Within r2SCAN, ferroelectric RbH2PO4 is found to have a second-order elastic constant C11 of 37.7 GPa, a second-order elastic constant C12 of 28.8 GPa, a second-order elastic constant C13 of 14.5 GPa, a second-order elastic constant C22 of 36.3 GPa, a second-order elastic constant C23 of 14.6 GPa and a second-order elastic constant C33 of 54.2 GPa. Co4Nb3B7 (Cmcm, no. 63) was studied in r2SCAN, where its second-order elastic constant C44 equals 192 GPa, its second-order elastic constant C55 equals 205 GPa and its second-order elastic constant C66 equals 209 GPa. Al2Se2S (C2/m) was studied in r²SCAN+rVV10, where its second-order elastic constant C11 equals 37.2 GPa, its second-order elastic constant C12 equals 12.2 GPa, its second-order elastic constant C13 equals 5.4 GPa, its second-order elastic constant C22 equals 126 GPa, its second-order elastic constant C23 equals 16.1 GPa and its second-order elastic constant C33 equals 112 GPa. Within r²SCAN+rVV10, In2Ba5Sb6 (Pbam, no. 55) is found to have a second-order elastic constant C11 of 67.7 GPa, a second-order elastic constant C12 of 17.8 GPa, a second-order elastic constant C13 of 18.1 GPa, a second-order elastic constant C22 of 55.3 GPa, a second-order elastic constant C23 of 23.7 GPa and a second-order elastic constant C33 of 65.5 GPa.